Calculations on Ga6Cu5ScSi (P1, No. 1) (middle pair) with PBEsol (remark: doubtful: the reference from which the result counts may be unsound) yield an interaction energy of the pair (negative for attraction) of -0.061 eV.
With AM05, we obtain for Sn2Si6C2Ge5P (P1, No. 1) (close pair) (remark: doubtful: it includes the strain energy of another functional's geometry) an interaction energy of the pair (negative for attraction) of 0.087 eV.